| Formula | Symmetry | Case | Functional | Result |
|---|---|---|---|---|
| SrZrSe3 | Pnma | at 600 K | r2SCAN+rVV10 | median speed (heat carriers along the worst direction) 1.5 km/s; median lifetime (heat carriers along the worst direction) 3.3 ps |
| trigonal MnS2 | P-3m1 | at 600 K | r2SCAN+rVV10 | median speed (heat carriers along the best direction) 2.8 km/s; median lifetime (heat carriers along the best direction) 7.4 ps |
| monoclinic K2Sc2SnS6 | C2/m | at 300 K | r2SCAN+rVV10 | median speed (heat carriers along the worst direction) 1.7 km/s; median lifetime (heat carriers along the worst direction) 9.8 ps |
| Ni5O8 | C2/m | at 300 K | r2SCAN+U | median speed (heat carriers along the best direction) 3.4 km/s; median lifetime (heat carriers along the best direction) 25 ps |
| NaMnAs | P4/nmm | at 300 K | DFT (r2SCAN) | median speed (heat carriers along the best direction) 1.7 km/s; median lifetime (heat carriers along the best direction) 8.0 ps |
| monoclinic Y4N2S3 | C2/m | at 600 K | DFT (r2SCAN) | median speed (heat carriers along the best direction) 2.4 km/s; median lifetime (heat carriers along the best direction) 7.5 ps |
| monoclinic YCrOTe2 | C2/m | at 600 K | DFT (r2SCAN) | median speed (heat carriers along the best direction) 1.6 km/s; median lifetime (heat carriers along the best direction) 4.5 ps |
| tetragonal BaGaAlSe4 | P4/nbm | at 300 K | r2SCAN+rVV10 | median speed (heat carriers along the best direction) 1.6 km/s; median lifetime (heat carriers along the best direction) 10 ps |
| Zn2Sn3O8 | C2/m | at 300 K | DFT (r2SCAN) | median speed (heat carriers along the best direction) 2.8 km/s; median lifetime (heat carriers along the best direction) 42 ps |
| monoclinic CaAsP | Pm | at 300 K | DFT (r2SCAN) | median speed (heat carriers along the worst direction) 1.9 km/s; median lifetime (heat carriers along the worst direction) 14 ps |
| rhombohedral Ga4B6O15 | R3 | at 600 K | DFT (r2SCAN) | median speed (heat carriers along the worst direction) 2.7 km/s; median lifetime (heat carriers along the worst direction) 6.4 ps |
| hexagonal Hf2N2Se | P6_3/mmc | at 300 K | DFT (r2SCAN) | median speed (heat carriers along the worst direction) 1.8 km/s; median lifetime (heat carriers along the worst direction) 20 ps |
| trigonal TlPt2Se3 | P-3m1 | at 600 K | DFT (r2SCAN) | median speed (heat carriers along the best direction) 1.3 km/s; median lifetime (heat carriers along the best direction) 10 ps |
| VS3 | P21/m | at 300 K | r2SCAN+rVV10 | median speed (heat carriers along the best direction) 2.9 km/s; median lifetime (heat carriers along the best direction) 7.4 ps |
| tetragonal SrBe2N2 | I4/mcm | at 600 K | DFT (r2SCAN) | median speed (heat carriers along the worst direction) 3.1 km/s; median lifetime (heat carriers along the worst direction) 3.7 ps |
| monoclinic InSbSe | Pm | at 300 K | r2SCAN+rVV10 | median speed (heat carriers along the worst direction) 0.76 km/s; median lifetime (heat carriers along the worst direction) 37 ps |